Within HSE06, C at the Al position in sapphire (Al$_2$O$_3$) is found to have a net spin moment (charge +3) of 2 μB, a net spin moment (charge +2) of 1 μB, a net spin moment (charge +1) of 0 μB, a net spin moment (charge 0) of 1 μB and a net spin moment (charge -1) of 0 μB. Se at the As position complexed with Cu at the Ga position in zincblende GaAs was studied in HSE06, where its net spin moment (charge 0) equals 1 μB and its net spin moment (charge -1) equals 0 μB.